Calculated properties

crystal	symmetry	method	remark	result
monoclinic GeW2S6	#14	r²SCAN+rVV10	-	volume of the unit cell 792.0 Å³; number of atoms in the cell 36
tetragonal Au5In	#123	PBEsol	-	unit cell volume (Z = 1) 107.2 Å³
monoclinic Sb4S5Se	#8	PBE+D3(BJ)	-	conventional cell volume 481.3 Å³; number of formula units Z 2
Cs2K2CdAs2	R-3m	HSE06	-	volume of the conventional unit cell (hexagonal axes, Z = 3) 926.3 Å³
Li9NSe3	Pm-3m	LDA	-	unit cell volume 173.2 Å³; number of atoms in the cell 13
orthorhombic Hf2TaNbN4	#25	r2SCAN	-	cell volume (8 atoms) 88.89 Å³
tetragonal Co5ZnGa4	#123	r2SCAN	-	unit cell volume 117.0 Å³; number of formula units Z 1; volume per atom 11.70 Å³
CdZnGe2As4	I-42m	r²SCAN+rVV10	-	volume of the unit cell 377.9 Å³; number of formula units Z 2; volume per atom 23.62 Å³
Zr2VMnGe2	P-4m2	MACE-MPA-0 (machine-learned potential)	-	unit cell volume 101.6 Å³; number of atoms in the cell 6
β1-Cu3Al	-	SevenNet-0 (machine-learned potential)	-	unit cell volume (Z = 4) 198.4 Å³; volume per atom 12.40 Å³
monoclinic Hg7SeSTe5	#8	r2SCAN	-	volume of the unit cell (28 atoms) 929.2 Å³; volume per atom 33.18 Å³
monoclinic BeZn4Se2Te3	#8	r2SCAN	-	volume of the conventional unit cell (Z = 2) 498.1 Å³
orthorhombic Ga4NP3	#25	r2SCAN	-	unit cell volume 141.7 Å³; number of atoms in the cell 8
monoclinic Rb4Sn3GeSb2Bi2	#8	PET-OMat-S+D3(BJ) (machine-learned potential)	-	unit cell volume 914.0 Å³; number of formula units Z 2
orthorhombic indium vanadate	-	r2SCAN	-	conventional cell volume 325.4 Å³; number of atoms in the cell 24; volume per atom 13.56 Å³
B2 PdAl	Pm-3m	PBE	-	volume of the unit cell (Z = 1) 29.12 Å³; volume per atom 14.56 Å³
cubic antiperovskite Ca3GeO	#221	PBE	-	cell volume V 106.2 Å³; number of atoms in the cell 5
rhombohedral SrThCl6	#148	SevenNet-0 (machine-learned potential)	doubtful: it relaxed to a cell whose proportions differ from the given one's by over 8%	unit cell volume (hexagonal axes) 889.3 Å³; number of atoms in the cell 24; volume per atom 37.05 Å³
tetragonal SrAuIn3	#107	SevenNet-0 (machine-learned potential)	-	unit cell volume (10 atoms) 276.6 Å³; volume per atom 27.66 Å³
orthorhombic Sc2Ti2SiGe	#74	r2SCAN	-	cell volume 439.4 Å³; number of formula units Z 4
orthorhombic Sc4InN5	#71	PBEsol	-	volume of the conventional unit cell 229.6 Å³; number of formula units Z 2
RbCd2BO3Br2	R32	LDA	-	cell volume V (hexagonal axes, Z = 3) 695.3 Å³
tetragonal KRhPb4	#125	PBE	-	conventional cell volume (Z = 2) 391.0 Å³
CaCu5-type YNi5	-	r2SCAN	-	volume of the conventional unit cell (6 atoms) 79.44 Å³
orthorhombic InB3N4	#44	PBE+D3(BJ)	-	volume of the conventional unit cell 369.5 Å³; number of formula units Z 4
monoclinic MgV2I6	#12	PET-OMat-S+D3(BJ) (machine-learned potential)	-	unit cell volume (18 atoms) 566.8 Å³
spinel MnIn2O4	-	r2SCAN	-	unit cell volume (Z = 8) 736.6 Å³; volume per atom 13.15 Å³
triclinic InPO4·H2O	#2	r²SCAN+rVV10	-	unit cell volume 181.6 Å³; number of formula units Z 2
orthorhombic Sc4As3Se	#65	HSE06	-	cell volume V (16 atoms) 325.3 Å³
monoclinic scandium(III) sulfide	#12	PBEsol	-	conventional cell volume 409.5 Å³; number of atoms in the cell 20
Mo2RuCo3	R-3m	PET-OMat-S (machine-learned potential)	-	unit cell volume (hexagonal axes, Z = 3) 229.3 Å³
monoclinic Sn5Ge3Si2	#8	PET-OMat-S (machine-learned potential)	-	volume of the conventional unit cell (20 atoms) 582.6 Å³; volume per atom 29.13 Å³